denningite-type CuMnTe4O10 by r2SCAN+U => upper limit of the phonon spectrum 765 1/cm, centroid of the phonon DOS 333 1/cm, Debye characteristic temperature from the first moment of the phonon spectrum 639 K, largest gap in the phonon spectrum 66 1/cm, zero-point energy (ZPE) 62.0 meV per atom, mass-specific isochoric heat capacity at 298 K 0.396 J/g·K
CsPO2F2 in Pnma by r2SCAN meta-GGA => upper limit of the phonon spectrum 1360 1/cm, frequency of the uppermost LO branch as q → 0 1360 1/cm, centroid of the phonon DOS 381 1/cm, Debye characteristic temperature from the first moment of the phonon spectrum 731 K, largest gap in the phonon spectrum 280 1/cm, zero-point energy (ZPE) 70.9 meV per atom
Ir1 O6 Sr3 Y1 in R-3c, No. 167 by r2SCAN meta-GGA => upper limit of the phonon spectrum 601 1/cm, frequency of the uppermost LO branch as q → 0 601 1/cm, centroid of the phonon DOS 287 1/cm, Debye characteristic temperature from the first moment of the phonon spectrum 551 K, largest gap in the phonon spectrum 14 1/cm, zero-point energy (ZPE) 53.5 meV per atom
Cu2 O2 Se2 Sr2 Zn1 in I4/mmm, No. 139 by r2SCAN meta-GGA => upper limit of the phonon spectrum 587 1/cm, frequency of the uppermost LO branch as q → 0 517 1/cm, centroid of the phonon DOS 175 1/cm, Debye characteristic temperature from the first moment of the phonon spectrum 336 K, largest gap in the phonon spectrum 0 1/cm, zero-point energy (ZPE) 32.6 meV per atom